Crystal, Symmetry, Theory, Result
RuPt4, "I4/mmm, No. 139", DFT (PBE), volume of the conventional unit cell 151.9 Å³; number of atoms in the cell 10
NaCNS, "Pnma, No. 62", PET-MAD-S 1.6 (machine-learned potential), volume of the unit cell 301.6 Å³; number of atoms in the cell 16
Eu8Cl15F, "Pm, No. 6", r2SCAN+rVV10, volume of the conventional unit cell 587.3 Å³; number of atoms in the cell 24; volume per atom 24.47 Å³
cadmium chloride, "R-3m, No. 166", MACE-MPA-0+D3(BJ) (machine-learned potential), volume of the unit cell (hexagonal axes) 222.7 Å³; number of formula units Z 3; volume per atom 24.74 Å³
CaAu2O4, "I41/a, No. 88", PET-OMat-S (machine-learned potential), conventional cell volume (Z = 4) 377.7 Å³; volume per atom 13.49 Å³
LuMnSi2, "Cmcm, No. 63", r2SCAN meta-GGA, volume of the conventional unit cell 256.6 Å³; number of atoms in the cell 16; volume per atom 16.04 Å³
La3Au4Ge4, "Immm, No. 71", DFT (PBEsol), cell volume V 483.6 Å³; number of atoms in the cell 22
fluorite-type tin dioxide, -, rigid-ion Morse (force field), conventional cell volume 130.5 Å³; number of atoms in the cell 12
CrTi15N16, "Im-3m, No. 229", r2SCAN meta-GGA, cell volume V (Z = 2) 604.8 Å³
monoclinic samarium oxide, -, HSEsol, volume of the unit cell (Z = 6) 436.2 Å³
CsK4F5, "I4/mmm, No. 139", r2SCAN meta-GGA, unit cell volume 418.0 Å³; number of atoms in the cell 20; volume per atom 20.90 Å³
SrZnP, C2/m, r2SCAN meta-GGA, cell volume V 283.8 Å³; number of formula units Z 4
niobium disulfide, "P63/mmc, No. 194", PBE+D3(BJ), unit-cell volume (6 atoms) 108.5 Å³; volume per atom 18.09 Å³
potassium diuranate, "P21/c, No. 14", HSE06 hybrid DFT, unit cell volume (22 atoms) 369.6 Å³
Fe4Co4PtNi, "Amm2, No. 38", SevenNet-l3i5 (machine-learned potential), unit cell volume (20 atoms) 229.8 Å³; volume per atom 11.49 Å³
La3Ni4Si2, "C2/m, No. 12", SevenNet-0 (machine-learned potential), unit cell volume 354.4 Å³; number of formula units Z 2